First-principles data

Cu₃AsTe₄ (Pmn2₁), under biaxial strain of -1.5% in the (001) plane | r2SCAN | density of states within about 0.4 eV of the Fermi level 0.392 states/eV per atom | energy relative to the unstrained cell 4.563 meV/atom | mean in-plane stress, positive in tension -1.716 GPa
barium lanthanum ruthenium oxide Ba₂LaRuO₆ (P1̄), under an applied pressure of 16 GPa | HSE06 (remark: not the ground state; doubtful: the cells may differ in a second way, such as a distortion that only some of them made, so their differences needn't come from the stated change) | lowest optical phonon at the zone centre (negative if imaginary) 62.93 cm⁻¹